{"compound": "Ni4Cu2Si7", "space_group": "C2/m", "method": "r2SCAN", "worst-axis resistivity scaling figure of merit ρ0 × λ [×10⁻¹⁶ Ω m²]": 57.7}
{"compound": "orthorhombic Ba4Pt3Ga", "space_group": "Pmm2, orthorhombic", "method": "r2SCAN", "worst-axis resistivity scaling figure of merit ρ0 × λ [×10⁻¹⁶ Ω m²]": 65.5}
{"compound": "MnZn2Ga", "space_group": "P4/mmm", "method": "r2SCAN", "worst-axis resistivity scaling figure of merit ρ0 × λ [×10⁻¹⁶ Ω m²]": 11.2, "spin polarization P of the electric current [%]": 43}
{"compound": "tetragonal Pd6GaAl2", "space_group": "P4_2/mnm, tetragonal", "method": "r2SCAN", "worst-axis resistivity scaling figure of merit ρ0 × λ [×10⁻¹⁶ Ω m²]": 14.4}